DFT results

## GaAl2As3 in Cc
r2SCAN results
phonon entropy at 50 K: 15.6 J/(mol K)
phonon entropy at 100 K: 52.2 J/(mol K)
phonon entropy at 200 K: 120.0 J/(mol K)
phonon entropy at 298 K: 171.0 J/(mol K)
phonon entropy at 600 K: 269.4 J/(mol K)
phonon entropy at 1000 K: 344.4 J/(mol K)

## Ca3AsN in Pnma
a learned potential, harmonic, at constant volume, without any electrons' part, on a structure that the potential relaxed and DFT didn't results
harmonic phonon heat capacity at 298 K calculated with a machine-learned potential: 111.5 J/(mol K)